Calculated properties

Q: What does r²SCAN give for a neutral vacancy on the Sn sublattice in La3CuSnS7 (No. 173) (Sn-rich)?
A: The formation enthalpy is 3.9 eV.

Task: estimate the r²SCAN result for a neutral vacancy on the Ga sublattice in Mg5Ga2 (No. 72) (Ga-rich).
Answer: formation enthalpy 1.4 eV

Task: estimate the HSE06 result for the neutral Se self-interstitial in Ca4MgSe5 (No. 166) (40-atom cell, from the pure elements).
Answer: formation enthalpy 1.9 eV

Q: What does SCAN give for a neutral Al-on-Nb antisite in AlNbO4 (F-43m) (24-atom cell, from the pure elements) (remark: doubtful: it includes the strain energy of another functional's geometry)?
A: The formation enthalpy is 5.7 eV.

Q: What does PET-MAD-S 1.6 (machine-learned potential) give for a neutral vacancy on the Nb sublattice in ordered NbW2.5Mo2.5 (No. 12) (36-atom cell, from the pure elements)?
A: The formation enthalpy is 3.4 eV.

Q: What does r²SCAN give for a neutral vacancy on the Ga sublattice in Sc3Rh2PdGa3 (No. 157) (27-atom cell, from the pure elements)?
A: The formation enthalpy is 2.0 eV.

Task: estimate the r²SCAN result for neutral As on the Ga site (site 1 of 3) in InGa3Al2As6 (No. 6) (48-atom cell, from the pure elements).
Answer: formation enthalpy 2.2 eV

Q: What does PBEsol give for neutral In on the Ru site in LaRuIn5 (No. 123) (28-atom cell, from the pure elements)?
A: The formation enthalpy is 0.9 eV.